Computed values

rhombohedral niobium ditelluride in No. 166; r²SCAN+rVV10; calculated density 7.06 g/cm3; decomposition energy ΔE$_{d}$ (compound minus competing phases) 35 meV per atom; E$_{coh}$ 4.44 eV atom⁻¹; DOS at E$_{F}$ 0.63 per eV per atom; vs experimental value: density 7.62 g/cm³ (rhombohedral, distorted octahedral)
monoclinic KCN$_{2}$H in No. 8; r²SCAN; max. k_t² 7.8 %; piezoelectric coefficient e$_{33}$ along the direction of its maximum 0.35 C/m²
rhombohedral LiYSe$_{2}$ in No. 166; PET-OMAD-S (machine-learned potential); elastic stiffness c44 21.32 GPa; ν$_{H}$ 0.237; longitudinal sound speed in the polycrystalline material 4.083 km s⁻¹; aggregate shear-wave velocity V$_{S}$ 2.397 km s⁻¹; Debye temperature Θ$_{D}$ from the average sound velocity 281.4 K
AgWF7 in R3; r²SCAN+rVV10; V/N 12 Å³/atom